Crystal; Space group; Case; Theory; E − E(Fm-3m ordering) [meV atom⁻¹]
Cs2LiLuI6; P4/mmm, tetragonal; ordering with P4/mmm symmetry, 33% of pairs unlike; HSE06; 55.93